Computed values

Pd$_3$Sn(110)/Hf$_5$Si$_3$(10$\bar{1}$0) | r²SCAN+rVV10 | ideal work of separation: 4.47 J/m^2 | minimum atom–atom distance between film and substrate: 2.41 Å | contact potential difference Φ(Pd$_3$Sn) − Φ(Hf$_5$Si$_3$): 0.643 eV
Y$_2$SiO$_5$(20$\bar{1}$)/Li$_2$ZrF$_6$(10$\bar{1}$1) | r²SCAN+rVV10 | ideal work of separation: 1.39 J/m^2 | minimum atom–atom distance between film and substrate: 1.93 Å | dipole potential step across the interface: -1.62 eV
NbSe$_2$(0001)/CaNb$_2$O$_6$(100) | r²SCAN+rVV10 (remark: this method failed a lab check: work of separation) | ideal work of separation: 0.420 J/m^2
PdCoO$_2$(01$\bar{1}$2)/Ta$_4$AlC$_3$(0001) | r²SCAN+rVV10 | ideal work of separation: 3.99 J/m^2 | minimum atom–atom distance between film and substrate: 1.96 Å | contact potential difference Φ(PdCoO$_2$) − Φ(Ta$_4$AlC$_3$): 0.16 eV
LaRhO$_3$(001)/Ba$_3$V$_2$O$_8$(01$\bar{1}$2) | r²SCAN+rVV10 | ideal work of separation: 1.42 J/m^2 | minimum atom–atom distance between film and substrate: 2.24 Å | dipole potential step across the interface: 0.963 eV
Pm-3m Cu3Au(100) on Fm-3m Al(100) | r²SCAN+rVV10 | ideal work of separation: 3.42 J/m^2 | minimum atom–atom distance between film and substrate: 2.39 Å | contact potential difference Φ(Cu$_3$Au) − Φ(Al): 0.11 eV
Pnma MoO3(100) on Cc Cu2GeSe3(010) | r²SCAN+rVV10 | ideal work of separation: 0.43 J/m^2 | minimum atom–atom distance between film and substrate: 1.88 Å | dipole potential step across the interface: 1.50 eV
ZnSe(111)A/BaSi$_2$O$_5$(100) | r²SCAN+rVV10 | ideal work of separation: 0.469 J/m^2 | minimum atom–atom distance between film and substrate: 2.01 Å | dipole potential step across the interface: 1.76 eV